Calculated properties

According to r2SCAN meta-GGA, V3CrIr4 (Cmmm) has an average QTAIM charge of V of 1.25 e, an average QTAIM charge of Cr of 0.83 e and an average QTAIM charge of Ir of -1.14 e. According to r2SCAN+rVV10, C4H16B10 (C2/c) has an average QTAIM charge of C of -1.05 e, an average QTAIM charge of H of -0.27 e and an average QTAIM charge of B of 0.85 e. According to r2SCAN+rVV10, HgMnTe2 (R3m) has an average QTAIM charge of Hg of 0.02 e, an average QTAIM charge of Mn of 0.86 e and an average QTAIM charge of Te of -0.44 e. At the r2SCAN meta-GGA level, Zr4N3 (C2/m) shows an average QTAIM charge of Zr of 1.49 e and an average QTAIM charge of N of -1.99 e. At the r2SCAN+rVV10 level, CsMg4BiSb2 (P4/mmm) shows an average QTAIM charge of Cs of 0.77 e, an average QTAIM charge of Mg of 1.53 e, an average QTAIM charge of Bi of -2.47 e and an average QTAIM charge of Sb of -2.21 e. According to r2SCAN meta-GGA, Cr5Ir6Si (Immm) has an average QTAIM charge of Cr of 1.00 e, an average QTAIM charge of Ir of -1.03 e and an average QTAIM charge of Si of 1.20 e. At the r2SCAN meta-GGA level, ZrPtZnIn (F-43m) shows an average QTAIM charge of Zr of 1.58 e, an average QTAIM charge of Pt of -1.66 e, an average QTAIM charge of Zn of -0.25 e and an average QTAIM charge of In of 0.32 e. According to r2SCAN+rVV10, C8H14CdO12 (P-1) has an average QTAIM charge of Cd of 1.44 e, an average QTAIM charge of H of 0.49 e, an average QTAIM charge of C of 0.83 e and an average QTAIM charge of O of -1.25 e. At the r2SCAN meta-GGA level, Rb2CaCeO4 (P2/m) shows an average QTAIM charge of Rb of 0.81 e, an average QTAIM charge of Ca of 1.56 e, an average QTAIM charge of Ce of 2.26 e and an average QTAIM charge of O of -1.36 e. According to r2SCAN+rVV10, C12H14Cl2N2Pd (P-1) has an average QTAIM charge of N of -1.28 e, an average QTAIM charge of H of 0.07 e, an average QTAIM charge of Pd of 0.74 e, an average QTAIM charge of C of 0.16 e and an average QTAIM charge of Cl of -0.57 e. At the r2SCAN meta-GGA level, K2Hf(IO3)6 (R-3) shows an average QTAIM charge of K of 0.90 e, an average QTAIM charge of Hf of 2.78 e, an average QTAIM charge of I of 2.72 e and an average QTAIM charge of O of -1.16 e. At the r2SCAN meta-GGA level, topaz (Al2SiO4F2) shows an average QTAIM charge of Al of 2.62 e, an average QTAIM charge of Si of 3.33 e, an average QTAIM charge of O of -1.69 e and an average QTAIM charge of F of -0.91 e. At the r2SCAN meta-GGA level, RhPd12Ag3 (P4/mmm) shows an average QTAIM charge of Rh of 0.16 e, an average QTAIM charge of Pd of -0.05 e and an average QTAIM charge of Ag of 0.15 e. At the r2SCAN meta-GGA level, Y2Ni2Ag (Cmmm) shows an average QTAIM charge of Y of 1.61 e, an average QTAIM charge of Ni of -1.04 e and an average QTAIM charge of Ag of -1.14 e. At the r2SCAN meta-GGA level, La3InGe (Fmmm) shows an average QTAIM charge of La of 1.09 e, an average QTAIM charge of In of -1.51 e and an average QTAIM charge of Ge of -1.75 e. According to r2SCAN+rVV10, MgSe (Pm-3n) has an average QTAIM charge of Mg of 1.66 e and an average QTAIM charge of Se of -1.66 e. According to r2SCAN+rVV10, BiIn2AlS6 (C2/c) has an average QTAIM charge of Bi of 1.42 e, an average QTAIM charge of In of 1.40 e, an average QTAIM charge of Al of 2.33 e and an average QTAIM charge of S of -1.09 e. At the r2SCAN+rVV10 level, K6TcP4 (P63mc) shows an average QTAIM charge of K of 0.74 e, an average QTAIM charge of Tc of 0.50 e and an average QTAIM charge of P of -1.24 e. According to r2SCAN meta-GGA, CaPbF6 (Fm-3m) has an average QTAIM charge of Ca of 1.73 e, an average QTAIM charge of Pb of 2.57 e and an average QTAIM charge of F of -0.72 e. At the r2SCAN meta-GGA level, SrCa4P8 (C2/m) shows an average QTAIM charge of Sr of 1.43 e, an average QTAIM charge of Ca of 1.46 e and an average QTAIM charge of P of -0.91 e. According to r2SCAN meta-GGA, Sc6AgGa5 (Cmmm) has an average QTAIM charge of Sc of 1.42 e, an average QTAIM charge of Ag of -1.26 e and an average QTAIM charge of Ga of -1.45 e. At the r2SCAN meta-GGA level, SrPt2CuSi2 (P-3m1) shows an average QTAIM charge of Sr of 1.44 e, an average QTAIM charge of Pt of -1.74 e, an average QTAIM charge of Cu of 0.31 e and an average QTAIM charge of Si of 0.87 e. According to r2SCAN meta-GGA, Eu2SiN3 (Cmce) has an average QTAIM charge of Eu of 1.64 e, an average QTAIM charge of Si of 3.14 e and an average QTAIM charge of N of -2.14 e. According to r2SCAN meta-GGA, ordered Sr1.5Ca3.5Pt2 (C2/m) has an average QTAIM charge of Sr of 1.20 e, an average QTAIM charge of Ca of 1.02 e and an average QTAIM charge of Pt of -2.69 e.